- Ru2Si deposited on SiGe(110): r²SCAN with HSE06 band edges E_c − E_F at the interface 0.855 eV, E_F − E_v at the interface 0.179 eV
- Fe2Ir [Cmcm], (001) surface, 4.0 Å film: PBEsol (remark: not the ground state) spin polarization P close to the Fermi level -20.55 %
- W4Cr5 [I4/mmm]: r2SCAN formation energy 0.16 eV/atom
- BiInS3 [Pnma], hole carriers: HSE06+SOC highest power factor normalised by the relaxation time at room temperature 18 ×10¹⁰ W/(m K² s), highest power factor normalised by the relaxation time at 600 K 36 ×10¹⁰ W/(m K² s), highest power factor normalised by the relaxation time at 900 K 46 ×10¹⁰ W/(m K² s)
- VMoCr2 [F-43m]: r2SCAN magnetic transition temperature from mean-field theory (MFT) 2360 K, Weiss temperature θ_W -2690 K
- C13H13NOS [Pc]: r²SCAN+rVV10 electron density-of-states effective mass 2.6 m₀, effective DOS N_c (T = 300 K) 1.1e+20 cm⁻³, energy separation between the two lowest conduction bands 0.12 eV, hole effective mass m_p* 8.3 m₀, hole DOS effective mass 6.8 m₀, effective density of states in the valence band at room temperature 4.4e+20 cm⁻³
- Sr2FeAlO6 [Fm-3m]: r²SCAN+U optical dielectric constant (real part, 633 nm) 3.7, optical dielectric constant (imaginary part, 633 nm) 11
- Tl2Fe(SeO3)2 [C2/m]: r²SCAN+U+rVV10 b-axis electron effective mass 0.42 m₀, electron effective mass in a direction tilted 9 degrees from the a axis 0.77 m₀, conduction-band effective mass at 9° from the normal to the (001) plane 1.7 m₀
- AcKSe2 [R-3m], (0001) biaxial strain, ε_∥ = -3%, ε_⊥ = 0: r2SCAN lowest optical phonon frequency at Γ (imaginary shown as negative) 95.14 cm-1, average high-frequency dielectric constant 4.624, direction-averaged n(0) 2.150, double refraction (n_e − n_o) -0.222
- copper pyrovanadate (Cu2V2O7) [C2/m]: r²SCAN+U principal EFG component V_zz at the Cu site -15.8 ×10²¹ V/m², η of the EFG at Cu 0.04, absolute value of eQV_zz/h at the copper nucleus 84.1 MHz, highest zero-field quadrupole resonance frequency of the Cu nuclei 42.1 MHz, principal EFG component V_zz at the V site 4.98 ×10²¹ V/m², η of the EFG at V 0.18
- RbAuBr2Cl [I4/mmm]: r²SCAN+rVV10 E(VB) − E(VB−1) 0.94 eV
- Cr(110)/As2O5(100): r²SCAN+rVV10 (remark: this method failed a lab check: work of separation) separation work 4.57 J m-2
- Na3Ce2NpS6 [C2/m]: r2SCAN NN Np–S separation 2.83 Å, NN Ce–S separation 2.86 Å, NN Na–S separation 2.96 Å
- Y3RuSn3 [C2/m]: r2SCAN NN Ru–Sn separation 2.63 Å, shortest Sn–Sn distance 2.94 Å, NN Y–Sn separation 3.06 Å, NN Y–Ru separation 3.07 Å
- Tl3TaS4 [I-43m]: RPBE formation energy -0.72 eV/atom
- YAu4 [I4/m]: r2SCAN absorption cross section per unit volume of a small sphere in water from 400 to 700 nm 18 μm²/μm³, absorption cross section per unit volume of a small sphere in water from 700 to 1350 nm 4.5 μm²/μm³